First-principles data

crystal  space group  method  Ag 4d orbital occupancy per atom  Ag 4d-band center vs. E<sub>F</sub> (occupied states) [eV]  Cl 3p orbital occupancy per atom  Cl 3p-band center vs. E<sub>F</sub> (occupied states) [eV]
silver chloride (Ag<sub>3</sub>Cl<sub>8</sub>)  C2/m  r2SCAN+rVV10  9.5  -3.73  5.3  -2.88